Crystal  Symmetry  Case  Functional  Result
KSrNb2O6  P4/mmm  spin-orbit: if heavy  r2SCAN meta-GGA  logarithmic moment ω_log of the Eliashberg spectral function at the r2SCAN level, after any spin-orbit correction 37.8 meV; λ⟨ω²⟩ (r2SCAN, with any SOC correction) 533 meV²
tetragonal ZrNbCN  P4/mmm, #123  spin-orbit: if heavy  r2SCAN meta-GGA  logarithmic moment ω_log of the Eliashberg spectral function at the r2SCAN level, after any spin-orbit correction 23.2 meV; London penetration depth λL in the clean limit 42 nm; intrinsic coherence length ξ0 (r²SCAN, SOC-corrected where applicable) 42 nm; relative width of the superconducting gap distribution on the Fermi surface in r2SCAN, with any spin-orbit coupling correction 75 %; λ⟨ω²⟩ (r2SCAN, with any SOC correction) 1144 meV²